First-principles data

B3 Ca5 N6 [Im3̄m]; r²SCAN; elastic shear modulus 44.8 GPa; Young's modulus of elasticity 116 GPa; Poisson's coefficient ν 0.30; crystal density 2.66 g/cc; bulk modulus (K) 95.6 GPa; universal elastic anisotropy index 0.96
C₂₈H₂₆Pb₂ [P1̄]; TASK (remark: doubtful); hole conductivity effective mass (directional harmonic mean) 6.750 m₀
B2 Mn1 O10 Zn5 [Pmc2₁]; r²SCAN+U; heat of formation -1.96 eV/atom
As4 Co3 Ni1 Y2 [P4̄m2]; r²SCAN; product of resistivity and electron mean free path along the least favourable axis 72.3 ×10⁻¹⁶ Ω m²